DFT results

At the HSE06+D3(BJ) level, V2S (P4/nmm) shows a cell volume (Z = 2) of 75.54 Å³ and a volume per atom of 12.59 Å³. At the r2SCAN+U level, Li6Mn15O32 (C2/m) shows a cell volume (106 atoms) of 1083 Å³. According to r2SCAN, YNbO4 (P-4m2) has a cell volume of 68.75 Å³, a number of atoms in the cell of 6 and a volume per atom of 11.46 Å³. According to EAM (force field), TaW6 (I4/mmm) has a cell volume of 225.3 Å³ and a number of formula units Z of 2. At the PBE level, CuPt-ordered GaAlAs2 (R3m) shows a cell volume (hexagonal axes) of 284.0 Å³ and a number of atoms in the cell of 12. At the r2SCAN level, Fe4GeSiB2 (I4/mcm) shows a cell volume (32 atoms) of 322.2 Å³. According to MEAM (force field), Co4FeNi3 (P-6m2) has a cell volume of 89.15 Å³ and a number of atoms in the cell of 8. At the HSE06 level, Pb6SeS5 (P-62m) shows a cell volume (12 atoms) of 328.3 Å³ and a volume per atom of 27.36 Å³.